Computed values

r2SCAN+U predicts that CaV2(PO4)3 (C2) has an average volume per atom of 13 Å³/atom.
r²SCAN gives Sr2Ni5Zn5 (Pmmm) an imaginary dielectric function ε2 (interband only) at 3 eV of 10 and an imaginary dielectric function ε2 (interband only) at 5 eV of 4.4.
r2SCAN+U+rVV10 gives PdFe2Cl8 (C2/m, #12) a density of states effective mass for electrons of 15 m_0, a 300 K effective density of conduction-band states NC of 1.5e+21 per cm³, an energy distance to the next-lowest conduction band with the same spin orientation of 0.06 eV, a hole effective mass of 36 m_0, a valence band DOS mass of 18 m_0 and a NV (300 K) of 1.9e+21 per cm³.
r2SCAN+rVV10 gives CH glass (atomic ratio C:H = 95:5, density 3.389 g/cm³) (remark: a learned potential made the glass; the glass is under strong stress) a Cahill-Pohl lower limit to the thermal conductivity at 300 K of 1.8 W/m·K, a Cahill–Pohl κ_min(T → ∞) of 6.8 W/m·K, a longitudinal sound velocity vl of 17.0 km s⁻¹ and a shear wave velocity of 10.8 km s⁻¹.
r2SCAN+SOC gives electron carriers in SnCaS2 (P21/m, #11) (remark: The undoped crystal's own electrons and holes change the coefficient by 10 μV/K or more up to 10¹⁸ per cm³ at 900 K, and the second set's often at heavier doping and lower temperature too. Those values hang on the gap, and on giving electrons and holes the same relaxation time. r2SCAN usually makes a gap too narrow. HSE06 gives these bands a gap of 0.81 eV) a max. power factor/τ (Seebeck magnitude ≥ 100 μV/K, T = 300 K) of 2.2 ×10¹⁰ W/(m K² s), a max. power factor/τ (Seebeck magnitude ≥ 100 μV/K, T = 600 K) of 6.4 ×10¹⁰ W/(m K² s) and a max. power factor/τ (Seebeck magnitude ≥ 100 μV/K, T = 900 K) of 16 ×10¹⁰ W/(m K² s).
r2SCAN shifted to the HSE06 gap predicts that SrRhAsO6 (P312) has a refractive index n (λ → ∞) of 2.51, an electronic contribution to the dielectric constant of 6.31, an optical constant n at 589 nm of 1.81, a Δn (long-wavelength limit) of 0.577, a refractive-index anisotropy at 589 nm of 0.828 and a direct absorption edge (α = 1 μm⁻¹) of 1.48 eV.
r2SCAN+rVV10 gives UK2Sb2S6 (C2/m, #12) a largest local spin moment inside an integration sphere of 1.89 μ_B.
r²SCAN predicts that Sn2Pd5Sr (Immm, #71) has a distance between the nearest palladium and tin atoms of 2.61 Å and a distance between the nearest strontium and palladium atoms of 3.36 Å.
HSE06 with spin-orbit coupling where it matters, averaged at 300 K, over all directions gives MgAg2GeO4 (I-4, #82) an average hole effective mass (HSE06) of 3.27 m_0.
r²SCAN predicts that Be4Si2O7(OH)2 (Cmc21) (remark: signs depend on the cell's orientation) has a piezo constant e15 of 0.02 C m⁻², a piezo constant e24 of 0.09 C m⁻², a piezo constant e31 of 0.21 C m⁻², a piezo constant e32 of 0.33 C m⁻² and a piezo constant e33 of 0.64 C m⁻².
r2SCAN+rVV10 gives C36H42Cr (C2, #5) an energy separation between the spin-up and spin-down valence band maxima of 0.19 eV and an opposite-spin CBM relative to the overall CBM of 0.02 eV.
r2SCAN+rVV10 predicts that InSiTe (R-3m, #166) (T = 600 K) has a frequency below which phonons contribute 50% of κL in 100 nm grains of 57 cm-1 and a frequency below which phonons contribute 90% of κL in 100 nm grains of 209 cm-1.
r²SCAN predicts that Gd2CuO4 (I4/mmm) has a B0 of 157 GPa.
r²SCAN predicts that Sn2Mg3Sr (C2/m, #12) has a R(450 nm) of 58 %, a R(550 nm) of 56 %, a R(633 nm) of 55 % and a R(650 nm) of 54 %.
MACE-MPA-0 (machine-learned potential) gives 4H-elemental silver (uniaxial strain ε = -1.2% along [11-20]) a lowest ω_opt(Γ) (< 0 if imaginary) of 44.03 cm-1.
r²SCAN predicts that V3Nb3Sb2 (R32, #155) has a B0 of 180 GPa.
GGA-PBEsol predicts that PbSi7 (P3m1, #156) (remark: without LO-TO splitting) has a highest phonon wavenumber at q = 0 (without LO–TO splitting) of 473 cm-1.
r2SCAN+rVV10 gives ThIn2Hg2I6 (C2/m, #12) an average Bader charge of Hg of -0.03 e, an average Bader charge of In of 0.66 e, an average Bader charge of Th of 2.20 e and an average Bader charge of I of -0.58 e.
r2SCAN+rVV10 gives a (010)-oriented surface of scandium(III) telluride (Sc2Te3) (Immm, #71) (outermost layer Sc2Te3, subsurface Sc2Te3, from the bulk band edges) a surface EA of 4.5 eV.
vdW-DF-cx gives nickel (Ni) (uniaxial strain ε = +1.5% along [111]) an electronic density of states near the Fermi level (within about 0.2 eV) of 1.712 states/eV per atom, an average Fermi velocity of 2.792 10⁵ m/s, a spin polarisation near the Fermi level of -80.05 %, a largest local magnetic moment (spin contribution) of 0.623 μ_B, an E_strain of 3.079 meV/atom and a uniaxial stress (tension positive) of 5.926 GPa. Experiment gives unstrained Ni (fcc, Fm-3m) an ordered moment of 0.6 μB (for Ni, 0 K, neutron diffraction).
r²SCAN predicts that Zn3NiZr2 (P63/mmc, #194) has a Vzz(Zr) of 4.09 ×10²¹ V/m², an asymmetry parameter η of the Zr EFG tensor of 0.00, a Zr quadrupolar coupling magnitude of 17.4 MHz, a max. NQR freq. (Zr) of 5.22 MHz, a Vzz(Ni) of -0.49 ×10²¹ V/m² and an asymmetry parameter η of the Ni EFG tensor of 0.00.
r2SCAN+SOC gives valence-band holes in CsCl-type strontia a Seebeck coefficient (1e+18 cm⁻³ doping, 600 K) of 781 uV/K, a Seebeck coefficient (1e+19 cm⁻³ doping, 600 K) of 583 uV/K, a Seebeck coefficient (1e+20 cm⁻³ doping, 600 K) of 387 uV/K and a Seebeck coefficient (1e+21 cm⁻³ doping, 600 K) of 206 uV/K.
MACE-MPA-0 (machine-learned potential) predicts that InCu (P63/mmc, #194) (uniaxial strain ε = +1.5% along [1-100]) has a lowest ω_opt(Γ) (< 0 if imaginary) of 91.26 cm-1.
r²SCAN gives CdPt2Ca2 (Immm, #71) a bare plasma frequency ωpl of 4.97 eV, an rms Fermi velocity ⟨v_F²⟩^(1/2) of 7.04 ×10⁵ m/s, a product of electrical resistivity ρ and carrier mean free path λ of 15.0 ×10⁻¹⁶ Ω m², a minimum plasma energy ħω_p of 4.27 eV, an ωp,max of 5.47 eV and a resistivity scaling figure of merit ρλ for the best axis of 12.0 ×10⁻¹⁶ Ω m².